Simulation summary

PBE+D3 run on orthorhombic Ba2Sr3CdO6 (Pmm2) finished: unit cell volume (Z = 1) = 213.6 Å³
DFT (r2SCAN) run on Lu2Co15Cd2 (R-3m) finished: unit cell volume (hexagonal axes, Z = 3) = 751.3 Å³